Calculated properties

| compound | space group | theory | result |
|---|---|---|---|
| Co2Pd2Pt3 | C2/m | r²SCAN | distance between nearest cobalt atoms 2.61 angstrom; shortest Co–Pt bond length 2.62 angstrom; distance between nearest palladium atoms 2.69 angstrom |
| Bi4MgO9 | P2/c | r²SCAN | shortest Bi–O bond length 2.04 angstrom; shortest Mg–O bond length 2.04 angstrom |
| Zr6Zn23C | Fm-3m | r²SCAN | shortest Zr–C bond length 2.32 angstrom; distance between nearest zinc atoms 2.48 angstrom |
| Ba-Pd-Ga-Sn compound Ba2Pd4GaSn3 | No. 115 | r²SCAN | shortest Pd–Ga bond length 2.69 angstrom; shortest Pd–Sn bond length 2.69 angstrom; shortest Ba–Ga bond length 3.56 angstrom |